* Bi2MgO6 (space group #162): r²SCAN volume of the unit cell (Z = 1) 115.9 Å³
* TlKF4 (space group #141): r²SCAN cell volume 357.1 Å³, number of atoms in the cell 24
* CaSi4O4 (space group I41/amd): HSE06 conventional cell volume (36 atoms) 772.0 Å³
* Sn4ReTa3W4 (space group #38): r²SCAN cell volume V (Z = 2) 465.9 Å³, volume per atom 19.41 Å³
* NbVRh2Pt2Zn2 (space group C222): PBEsol conventional cell volume (16 atoms) 225.8 Å³
* NaGeS2 (space group P2/m): HSE06 volume of the unit cell (Z = 2) 195.8 Å³
* HgCuBa2TlO5 (space group #107): r²SCAN unit cell volume (Z = 2) 352.6 Å³
* lithium hafnate (space group #15): PBEsol unit cell volume 234.4 Å³, number of atoms in the cell 24, volume per atom 9.768 Å³
* SnGeS2Se2 (space group #1): MACE-MPA-0+D3(BJ) (machine-learned potential) volume of the unit cell 134.7 Å³, number of formula units Z 1
* MnIrO4 (space group P21/c): r2SCAN+U unit cell volume (Z = 2) 119.8 Å³, volume per atom 9.980 Å³
* PbPt10Ge (space group #2): HSE12 unit-cell volume 189.3 Å³, number of atoms in the cell 12, volume per atom 15.78 Å³
* Al3GaP4 (space group #8): PBEsol unit cell volume 326.1 Å³, number of formula units Z 2
* MoSnS4 (space group #156): rev-vdW-DF2 cell volume (Z = 1) 122.4 Å³
* GaInTeS5 (space group #1): MACE-MPA-0 (machine-learned potential) unit cell volume (8 atoms) 232.5 Å³
* CoNiCu3 (space group R3m): r²SCAN cell volume V (hexagonal axes, Z = 3) 166.8 Å³
* rubidium arsenide (space group #225): r²SCAN unit cell volume 602.1 Å³, number of atoms in the cell 16
* Ga2ScYN4 (space group #166): LDA unit cell volume (hexagonal axes, Z = 3) 259.2 Å³, volume per atom 10.80 Å³
* GaGe3N5 (space group #4): r²SCAN conventional cell volume (Z = 2) 221.4 Å³
* InZn3ScO6 (space group #160): MACE-MPA-0 (machine-learned potential) unit-cell volume (hexagonal axes) 426.3 Å³, number of atoms in the cell 33
* Ru4SrBaGe2AsP (space group #38): PET-OMAD-S (machine-learned potential) unit cell volume (20 atoms) 383.1 Å³
* Mo3NbTa2 (space group #12): PET-MAD-S 1.6 (machine-learned potential) cell volume 202.0 Å³, number of formula units Z 2
* PbCoRuO6 (space group #149): PBEsol unit cell volume (Z = 1) 108.9 Å³, volume per atom 12.10 Å³
* CdZnMg2S3Se (space group #38): WC volume of the conventional unit cell (16 atoms) 367.8 Å³
* ZrSr3O5 (space group #127): r2SCAN+rVV10 volume of the conventional unit cell 284.8 Å³, number of formula units Z 2, volume per atom 15.82 Å³
* KCs3Se4 (space group #71): r2SCAN+rVV10 cell volume 665.0 Å³, number of formula units Z 2
* Cu2ScAlO2Te2 (space group #99): MACE-MPA-0 (machine-learned potential) volume of the conventional unit cell 138.6 Å³, number of formula units Z 1
* MgNa2Si (space group #129): HSE06+D3 unit cell volume 153.8 Å³, number of formula units Z 2, volume per atom 19.23 Å³
* thallium(III) sulfide (space group #36): r2SCAN+rVV10 unit-cell volume (20 atoms) 520.4 Å³, volume per atom 26.02 Å³
* Ga2La3 (space group #139): r2SCAN+SOC volume of the conventional unit cell 283.7 Å³, number of atoms in the cell 10, volume per atom 28.37 Å³
* strontium orthogermanate (space group #40): SevenNet-l3i5 (machine-learned potential) cell volume 449.5 Å³, number of atoms in the cell 28, volume per atom 16.05 Å³
* AgAlSnS4 (space group I-4): BEEF-vdW unit cell volume 353.7 Å³, number of atoms in the cell 14
* AgCa3 (space group #221): PW91 unit cell volume 128.1 Å³, number of formula units Z 1